Simulation summary

## Mn3Rh13 (Amm2, #38)
r2SCAN results
bulk elastic modulus: 231 GPa

## Al2O3 (aluminum(III) oxide) (Pnma, #62)
r2SCAN results
low-frequency dielectric constant: 6
observed: Al2O3 (phase not stated): static permittivity 9.7 (ceramic)

## WRh4Pt4 (P1, #1)
r2SCAN results
imaginary part of the interband dielectric function at 3 eV: 19
imaginary part of the interband dielectric function at 5 eV: 6.1

## Cs3U2O6(PO4) (C2/c, #15)
r2SCAN shifted to the HSE06 gap results
refractive index at 589 nm at 38° to the c axis: 1.69
refractive index along the b axis at 589 nm: 1.81
index of refraction at 589 nm along a principal axis tilted 13° from a: 1.83

## Be3ZnSe4 (Amm2, #38)
r2SCAN results
lowest optical-branch frequency at the BZ center (negative for an imaginary mode): 75.69 cm⁻¹

## VMoAl (P3m1, #156)
r2SCAN results
E_f: -0.3 eV per atom

## Hf2(CN2)N2 (P-3m1), N vacancy, site 2d at 1/3 2/3 0.61
r2SCAN with HSE06 band edges results
remark: further charges may be stable
zero-phonon transition energy for electron capture by the q = +2 defect: 2.05 eV
lattice relaxation energy for electron capture by the +2 charge state: 0.66 eV
mean energy of the phonons coupled to electron capture by a center of charge +2: 49 meV
lower limit on the Huang–Rhys factor for electron capture by a center of charge +2: 13.4
classical barrier for nonradiative electron capture in the +2 charge state: 0.73 eV
emission peak energy for radiative electron capture in charge state +2: 1.39 eV

## CsHgIBr2 (P21/m)
r2SCAN+rVV10 results
hull distance: 13 meV/atom
cohesive energy per atom: 2.28 eV per atom
crystal density: 5.54 g/cm3
spin-orbit-corrected formation energy per atom: -1.094 eV per atom